First-principles data

B1 LaS
functional: DFT (PBE)
unit cell volume (Z = 4): 204.8 Å³

CaFLaS2 (No. 129)
functional: r2SCAN meta-GGA
unit cell volume: 208.6 Å³
number of atoms in the cell: 10